Compound & Symmetry & Theory & Y 4d orbital occupancy per atom & DOS-weighted average of E − E$_{F}$ over occupied Y 4d states [eV] & Au 5d orbital occupancy per atom & DOS-weighted average of E − E$_{F}$ over occupied Au 5d states [eV] & Al 3p orbital occupancy per atom & DOS-weighted average of E − E$_{F}$ over occupied Al 3p states [eV] \\
\hline
Y$_{2}$AuAl$_{6}$Ge$_{4}$ & #166 & r2SCAN & 2.1 & -3.11 & 9.5 & -7.01 & 2.0 & -4.85 \\